Calculated properties

With r²SCAN, we obtain for a (10-11) slab of NiNb3Se6 (P6322, no. 182) (outermost layer Se, subsurface Se, Nb, Se, Se, Nb, Se, Se, Nb, Se and Ni and, on the other side, outermost layer Nb, subsurface Se, Se, Nb, Se and Ni) an average surface energy of 1.07 J m-2 and an average isotropic surface stress (positive = tensile) of 0.5 N/m.
Calculations on a (100) slab of CaWB3 (P21/m, no. 11) (outermost layer Ca, subsurface W and, on the other side, outermost layer B, subsurface B) with r²SCAN yield an average surface energy of 2.08 J m-2 and an average isotropic surface stress (positive = tensile) of 1.7 N/m.
With r²SCAN, we obtain for a (210) slab of cubic lanthanum titanium trioxide (outermost layer O (out of TiO2), subsurface LaO and, on the other side, outermost layer TiO (out of TiO2), subsurface LaO) an average surface energy of 1.34 J m-2 and an average isotropic surface stress (positive = tensile) of 2.0 N/m.
Calculations on a (111) slab of L21 Co2HfAl (outermost layer half a layer of Co, subsurface Al and, on the other side, outermost layer half a layer of Co, subsurface Hf) with r²SCAN yield an average surface energy of 2.76 J m-2 and an average isotropic surface stress (positive = tensile) of 2.3 N/m.
Calculations on a (110) slab of alpha-niobium dioxide (outermost layer O, subsurface O and Nb) with r²SCAN yield an average surface energy of 1.18 J m-2 and an average isotropic surface stress (positive = tensile) of -0.1 N/m.
Calculations on a (001) slab of TiCrAl6 (P4/mmm, no. 123) (outermost layer 2 Al, subsurface CrAl and, on the other side, outermost layer TiAl, subsurface 2 Al) with r²SCAN yield an average surface energy of 1.95 J m-2 and an average isotropic surface stress (positive = tensile) of -0.1 N/m.
Calculations on a (110) slab of fresnoite-type Ba2VSi2O8 (outermost layer Ba, subsurface 2 O and, on the other side, outermost layer SiO, subsurface 2 O) with r²SCAN+U yield an average surface energy of 1.14 J m-2, an E_CBM − E_SS (lowest unoccupied surface state) of 0.78 eV and an average isotropic surface stress (positive = tensile) of 0.2 N/m.
Calculations on a (001) slab of Fe3Co4Ge (P4/mmm, no. 123) (outermost layer FeGe, subsurface 2 Co and, on the other side, outermost layer 2 Co, subsurface 2 Fe) with r²SCAN yield an average surface energy of 2.38 J m-2 and an average isotropic surface stress (positive = tensile) of 3.2 N/m.
With r²SCAN, we obtain for the (102) surface of MnFe5 (Amm2) (ending in Fe over Fe and 2 Fe and, on the other side, ending in MnFe over 2 Fe) an average surface energy of 2.34 J m-2 and an average isotropic surface stress (positive = tensile) of -0.3 N/m.
Calculations on the (100) surface of Bi2Cu2O2TeSe (P4mm) (ending in BiCuOTe over BiCuOSe and, on the other side, ending in BiCuOSe over BiCuOTe) with r²SCAN yield an average surface energy of 0.42 J m-2 and an average isotropic surface stress (positive = tensile) of -0.3 N/m.
With r²SCAN, we obtain for a (110) slab of La2YSi2 (P4/mbm, no. 127) (outermost layer 2 Y, subsurface La and, on the other side, outermost layer La, subsurface Si) an average surface energy of 1.24 J m-2 and an average isotropic surface stress (positive = tensile) of 1.2 N/m.
Calculations on a (100) slab of Ba2CaReO6 (P-1, no. 2) (outermost layer BaO2, subsurface O and, on the other side, outermost layer Ca, subsurface BaO2) with r²SCAN yield an average surface energy of 1.09 J m-2 and an average isotropic surface stress (positive = tensile) of 1.1 N/m.
With r²SCAN, we obtain for the (10-1) surface of Bi6Ti3RuO18 (P1) (ending in O over Bi) an average surface energy of 0.88 J m-2 and an average isotropic surface stress (positive = tensile) of -0.4 N/m.
Calculations on a (100) slab of L21 Co2FeSi (outermost layer 2 Co, subsurface FeSi and, on the other side, outermost layer FeSi, subsurface 2 Co) with r²SCAN yield an average surface energy of 2.90 J m-2 and an average isotropic surface stress (positive = tensile) of 3.9 N/m.
With r²SCAN, we obtain for the (100) surface of TiAuIn (F-43m) (ending in Au over TiIn and, on the other side, ending in TiIn over Au) an average surface energy of 1.76 J m-2 and an average isotropic surface stress (positive = tensile) of 0.3 N/m.
With r²SCAN, we obtain for a (101) slab of LaMnIrGe2 (I-4m2, no. 119) (outermost layer Mn, subsurface Ge and, on the other side, outermost layer La, subsurface Ir) an average surface energy of 1.35 J m-2 and an average isotropic surface stress (positive = tensile) of 0.9 N/m.
With r²SCAN, we obtain for a (10-11) slab of Sc2Fe3Al (P63/mmc, no. 194) (outermost layer Al, subsurface ScFe and, on the other side, outermost layer ScFe, subsurface Sc) an average surface energy of 1.96 J m-2 and an average isotropic surface stress (positive = tensile) of 1.1 N/m.
Calculations on the (010) surface of Ca2HfS4 (Cmmm) (ending in S over 2 Ca and, on the other side, ending in HfS2 over S) with r²SCAN yield an average surface energy of 0.56 J m-2, a filled surface-state position with respect to the VB maximum of 0.54 eV and an average isotropic surface stress (positive = tensile) of 0.7 N/m.